Computed values

- H7 Li10 Rh2 (P4/mmm, no. 123): r²SCAN magnetic moment 0.00 μB per formula unit